Calculated properties

Q: What does rev-vdW-DF2 give for monoclinic TiS3 (titanium trisulfide) [P21/m, #11]?
A: The conventional cell volume is 146.7 Å³, the number of formula units Z is 2 and the volume per atom is 18.34 Å³.

Q: What does r²SCAN+D4 give for triclinic CH3PCl3 [P1, #1]?
A: The unit-cell volume (Z = 2) is 301.4 Å³.

Task: estimate the DFT (PBE) result for NiAs-type NiTe [P63/mmc].
Answer: cell volume 74.39 Å³, number of formula units Z 2 and volume per atom 18.60 Å³

Task: estimate the DFT (PBE) result for face-centered cubic palladium.
Answer: volume of the conventional unit cell (4 atoms) 61.18 Å³

Task: estimate the DFT (PBE) result for trigonal Au-Cu-Sn compound AuCuSn2 [P-3m1, #164].
Answer: unit-cell volume 85.82 Å³ and number of atoms in the cell 4

Task: estimate the r2SCAN meta-GGA result for tetragonal MnNi15Ge4 (manganese nickel germanide) [P4/mmm, #123].
Answer: cell volume (20 atoms) 221.6 Å³

Task: estimate the EAM (force field) result for B2 nickel monoaluminide.
Answer: unit cell volume 26.65 Å³ and number of atoms in the cell 2

Task: estimate the SOGGA result for Mg2Ag3PdAl4 [P1].
Answer: unit cell volume (10 atoms) 166.7 Å³ and volume per atom 16.67 Å³

Q: What does r2SCAN meta-GGA give for Sc4PtGa12 [Im-3m]?
A: The volume of the conventional unit cell (Z = 2) is 578.7 Å³.

Q: What does r2SCAN meta-GGA give for cubic V-Cd compound VCd12 [Im-3, #204]?
A: The unit cell volume is 560.6 Å³ and the number of formula units Z is 2.

Q: What does HSE06 hybrid DFT give for CaMg2Cu3As3 [R3m]?
A: The conventional cell volume (hexagonal axes) is 506.0 Å³, the number of formula units Z is 3 and the volume per atom is 18.74 Å³.

Task: estimate the SevenNet-0 (machine-learned potential) result for cubic V-Fe-Al compound VFe2Al [Fm-3m, #225].
Answer: unit cell volume 186.1 Å³ and number of atoms in the cell 16

Q: What does DFT (PBEsol) give for cubic Sn3P4 (tin phosphide) [P-43m, #215]?
A: The cell volume V is 169.4 Å³, the number of atoms in the cell is 7 and the volume per atom is 24.20 Å³.

Task: estimate the GFN1-xTB (tight binding) result for wurtzite gallium nitride.
Answer: unit-cell volume 51.84 Å³ and number of atoms in the cell 4

Q: What does DFT (PBE) give for Sb2AlAs3 [P3m1]?
A: The volume of the conventional unit cell (6 atoms) is 192.3 Å³.

Q: What does LAK give for trigonal Ce2HfO6 (cerium hafnium oxide) [P-3m1, #164]?
A: The unit-cell volume (Z = 1) is 115.3 Å³.